DFT results

Al2InP3 in #9, P self-interstitial, growth conditions giving the lowest defect formation energy; r2SCAN with HSE06 band edges (remark: further charges may be stable); formation energy with Fermi level at valence band top (charge +3) 2.13 eV; formation energy with Fermi level at valence band top (charge +2) 2.33 eV; formation energy with Fermi level at valence band top (charge +1) 2.21 eV; formation energy with Fermi level at valence band top (charge 0) 3.31 eV; formation energy with Fermi level at valence band top (charge -1) 4.60 eV; formation energy with Fermi level at valence band top (charge -2) 7.65 eV
full-Heusler HfNi2Sn in #225; revPBE; lattice constant a 6.324 Å [measured: a = 6.237 Å (AlCu2Mn type, powder)]
copper(I) dichromate in #43; HSE06; computed least direct gap 2.20 eV
Ni6Si2Tm3 in #229; r²SCAN; reflectance (450 nm) 51 %; reflectance (550 nm) 66 %; reflectance (633 nm) 69 %; reflectance (650 nm) 69 %
Cd2Mg2Se3Te in #5, interstitial H, growth conditions giving the lowest defect formation energy; r2SCAN+rVV10 with HSE06 band edges; formation energy with Fermi level in mid gap 1.70 eV
MgO3V in #63, evaluated at temperature T = 600 K; r2SCAN+U; cubic forces at classical thermal displacements percent of harmonic 21; four phonon percent of heat carrying phonons scattering 33; tunnelling percent of conductivity 10
BaF6MnSn in #143; r2SCAN+U; distance to the next valence band of its spin 0.01 eV
GaMgNiSr in #160; r²SCAN; field gradient Vzz (Sr) -1.93 ×10²¹ V/m²; field gradient's asymmetry (Sr) 0.00; quadrupole coupling size (Sr) 14.2 MHz; highest NQR line (Sr) 2.37 MHz; field gradient Vzz (Mg) 2.27 ×10²¹ V/m²; field gradient's asymmetry (Mg) 0.00